First-principles data

| Compound | Symmetry | Method | Remark | Result |
|---|---|---|---|---|
| L12 Rh₃Th | - | optB86b-vdW | - | volume of the conventional unit cell (Z = 1) 69.04 Å³ |
| WNb | Cmmm | CHGNet 0.3.0 (machine-learned potential) | - | volume of the conventional unit cell (4 atoms) 68.40 Å³ |
| ZnMg₂O₃ | Immm | DFT (r2SCAN) | - | volume of the conventional unit cell (12 atoms) 113.0 Å³ |
| tungsten dioxide | R3m | r2SCAN+D3(BJ) | - | volume of the conventional unit cell (hexagonal axes) 102.5 Å³; number of formula units Z 3 |
| Mo₄Al₂O₉ | P3̄c1 | hybrid DFT (HSE06) | - | volume of the conventional unit cell 303.9 Å³; number of atoms in the cell 30 |
| Mn3Al2B2 | Cmmm | DFT (r2SCAN) | - | volume of the conventional unit cell (14 atoms) 152.9 Å³ |
| Ni₅CoFe₆Mn₃ | Cm | DFT (r2SCAN) | doubtful | volume of the conventional unit cell 355.4 Å³; number of formula units Z 2 |
| Ba4Zr3O10 | I4/mmm | hybrid DFT (HSE06) | - | volume of the conventional unit cell 530.2 Å³; number of formula units Z 2 |
| Ga₃YLa₂N₆ | C2 | hybrid DFT (HSE06) | - | volume of the conventional unit cell 350.8 Å³; number of atoms in the cell 24; volume per atom 14.62 Å³ |
| W2RuAl5 | P4/mmm | MACE-MPA-0 (machine-learned potential) | - | volume of the conventional unit cell (Z = 1) 118.4 Å³ |
| bct silicon | I4/mmm | DFT-PBEsol | - | volume of the conventional unit cell 169.3 Å³; number of atoms in the cell 8; volume per atom 21.16 Å³ |
| RhCrF₆ | P3̄1c | DFT (r2SCAN) | - | volume of the conventional unit cell 181.5 Å³; number of formula units Z 2; volume per atom 11.34 Å³ |
| LaBaP₂O₈ | P3̄m1 | DFT (r2SCAN) | - | volume of the conventional unit cell (12 atoms) 204.7 Å³ |
| PdTiSi₂ | Pmc2₁ | DFT-PBE | - | volume of the conventional unit cell 238.6 Å³; number of formula units Z 4 |
| Cu₂₂OTe₁₆ | Cm | DFT (r2SCAN) | - | volume of the conventional unit cell (78 atoms) 1589 Å³ |
| WB5 | P-6m2 | DFT (r2SCAN) | - | volume of the conventional unit cell (18 atoms) 147.8 Å³; volume per atom 8.210 Å³ |